Calculated properties

CBr3F3Ge (C2/m) / r²SCAN+rVV10 / unit cell volume: 756.8 Å³ / number of formula units Z: 4 / volume per atom: 23.65 Å³
Y3Fe2Ru4 (P-1) / r²SCAN / cell volume V: 313.0 Å³ / number of formula units Z: 2 / volume per atom: 17.39 Å³
AlIn3Sb4 (P-43m) / r²SCAN / unit cell volume (8 atoms): 269.3 Å³ / volume per atom: 33.67 Å³
Ca2PdIrIn (Pnma) / r²SCAN / cell volume (20 atoms): 448.9 Å³